Simulation summary

Crystal; Symmetry; Theory; Hyperbolic bandwidth [eV]; Average interband ε₂ between 800 and 2500 nm
YPdZnSi₂; I-4m2, tetragonal; r2SCAN; 0.00; 22
SnBi₂As₃; I4/mmm, tetragonal; r2SCAN+rVV10; 0.00; 136
Ni₃Au₂Sn₂; R-3m, rhombohedral; r2SCAN; 0.00; 31
NiCu₅Al₂; P4/mmm, tetragonal; r2SCAN; 0.00; 23
Sc₅NiAu₄; P4/mmm, tetragonal; r2SCAN; 0.00; 15
La4In3Ga; P4/mmm; r2SCAN; 0.00; 41
SrIrInGa; R3m, rhombohedral; r2SCAN; 0.00; 35
Ca2Mg3Cu4; C2/m; r2SCAN; 0.00; 44
Hf₃Mo₂Zn; Cmmm, orthorhombic; r2SCAN; 0.00; 42
Ca₂NiPd₃As₄; P-4m2, tetragonal; r2SCAN; 0.00; 39
BaPt2Sn; Pnma; r2SCAN; 0.00; 30
Pd8Zn3P2; Cmmm; r2SCAN; 0.00; 40